Calculated properties

r2SCAN+U+rVV10 gives MnH2Br4 (P-1) a net magnetic moment of 0.00 μB/atom.
r2SCAN shifted to the HSE06 gap predicts that Be$_2$GeSiP$_4$ (I$\bar{4}$, no. 82) has a refractive index at long wavelengths of 2.98, an electronic permittivity of 8.88, a refractive index at 589 nm of 3.24, a birefringence at long wavelengths of 0.012, a birefringence at 589 nm of 0.014 and an onset of direct absorption at 1 per μm of 2.58 eV.
r2SCAN gives BaMgAgAs2 (I-4m2) a mean Bader basin volume (Ba) of 27.5 Å³, a mean Bader basin volume (Mg) of 6.6 Å³, a mean Bader basin volume (Ag) of 23.1 Å³ and a mean Bader basin volume (As) of 32.6 Å³.
mTASK predicts that Cs$_2$Na$_3$Br$_5$ (C2/m, no. 12) (lattice parameters set to Rb$_2$Na$_3$Br$_5$ values) (remark: doubtful) has a hole mass (harmonic mean over directions) of 3.115 m_e.
PET-MAD-S 1.6 (machine-learned potential) gives InB$_3$N$_2$As$_2$ (P3m1, no. 156) a lowest optical phonon at the zone centre (negative if imaginary) of 46.73 cm⁻¹.
r2SCAN+rVV10 predicts that dicesium neptunyl tetrachloride (I4/mmm, no. 139) has a distance to the next valence band of its spin of 0.94 eV and a distance to the valence top of the other spin of 0.89 eV.
r2SCAN gives Ti$_5$Co$_4$In (P4/mmm, no. 123) a permittivity at 633 nm (ε1) of 9.7 and a permittivity at 633 nm (ε2) of 20.
r2SCAN gives the (112) surface of Pd3Se (Cmcm) (ending in Pd over Se) a work function of 5.09 eV.
r2SCAN+U predicts that TiNbO$_4$ (Pc, no. 7) has a bulk modulus of 185 GPa.
r2SCAN+rVV10 gives C12H12CdI2N2 (C2/c) a field gradient Vzz (I) of 20.7 ×10²¹ V/m², a field gradient's asymmetry (I) of 0.59, a quadrupole coupling size (I) of 345 MHz and a highest NQR line (I) of 97.6 MHz.
PBEsol gives CdTiTa (P4/nmm, no. 129) a phonon-limited resistivity at 300 K of 31.4 μΩ cm.
PBEsol+SOC predicts that YPt$_2$In (P6$_3$/mmc, no. 194) has a superconducting gap of 0.049 meV, a London penetration depth of 54 nm, a coherence length of 1400 nm, a Sommerfeld coefficient with phonon enhancement of 8.6 mJ/(K² mol of formula units), a states of both spins at Fermi level of 0.64 per eV per atom and a plasma energy of 4.4 eV.
r2SCAN+SOC gives Ag2BeSnSe4 (I-4) (remark: The undoped crystal's own electrons and holes change the coefficient by 10 μV/K or more up to 10¹⁸ per cm³ at 900 K, and the second set's often at heavier doping and lower temperature too. Those values hang on the gap, and on giving electrons and holes the same relaxation time. r2SCAN usually makes a gap too narrow. HSE06 gives these bands a gap of 1.39 eV) a undoped Seebeck coefficient with scattering by density of states (600 K) of -694 μV/K and a undoped Seebeck coefficient with scattering by density of states (900 K) of -443 μV/K.
r2SCAN gives a small electron polaron in beryllia (P4$_2$/mnm, no. 136) (remark: no self-trapped carrier was found) a trapping energy of 0.00 eV.
r2SCAN shifted to the HSE06 gap predicts that marcasite FeS2 (Pnnm) has a theoretical onset above band gap of 0.68 eV, an onset of direct absorption at 10 per μm of 3.00 eV, a direct absorption at 589 nm of 0.00 per μm and an efficiency of an ideal solar cell 0.5 μm thick by direct absorption of 4.1 %.
r2SCAN gives Ni$_8$AlGe$_2$ (Immm, no. 71) a quadrupole coupling size (Ge) of 9.32 MHz and a highest NQR line (Ge) of 1.45 MHz.